* tetragonal MgYPt$_{2}$ in P4/mmm: OFR2 cell volume 72.66 Å³, number of atoms in the cell 4, volume per atom 18.16 Å³
* monoclinic Hf$_{2}$TiS$_{6}$ in C2/m: r2SCAN+D3(BJ) cell volume 381.4 Å³, number of formula units Z 2
* cubic ScRh$_{6}$Ir in Fm-3m: GGA-PBEsol volume of the conventional unit cell 446.4 Å³, number of atoms in the cell 32
* trigonal MoSSe in P3m1: DFT-LDA conventional cell volume (3 atoms) 53.78 Å³
* BiTh3N3 in P63mc: GGA-PBE unit-cell volume (Z = 2) 296.8 Å³
* monoclinic Sc$_{2}$CoSiGe in C2/m: HSE12s volume of the conventional unit cell 324.7 Å³, number of formula units Z 4
* tetragonal TaZn$_{3}$ in P4/mmm: r2SCAN meta-GGA unit-cell volume (4 atoms) 59.11 Å³
* monoclinic TaSbO$_{5}$ in Pm: GGA-PBEsol unit-cell volume 96.15 Å³, number of formula units Z 1